In2O2(CO3) (Cm, no. 8) | r²SCAN | cell volume 180.3 Å³ | number of atoms in the cell 16
Ti5W3In2 (R-3m, no. 166) | r²SCAN | cell volume (hexagonal axes) 505.5 Å³ | number of atoms in the cell 30
BaPd2SnSb (P21/m, no. 11) | PET-OMat-S (machine-learned potential) | cell volume 249.7 Å³ | number of atoms in the cell 10 | volume per atom 24.97 Å³
Ni2CuAl5 (R3m) | r2SCAN+rVV10 | cell volume (hexagonal axes, 24 atoms) 324.1 Å³
AlOs2O6 (P42/mnm, no. 136) | r²SCAN | cell volume 179.5 Å³ | number of atoms in the cell 18
CsCaAs (P4/nmm, no. 129) | r2SCAN+rVV10 | cell volume 217.6 Å³ | number of atoms in the cell 6
Ir3In4 (R-3m, no. 166) | PBEsol | cell volume (hexagonal axes) 384.5 Å³ | number of formula units Z 3
MgCdMnF6 (P-31c, no. 163) | r2SCAN+U | cell volume (18 atoms) 227.7 Å³ | volume per atom 12.65 Å³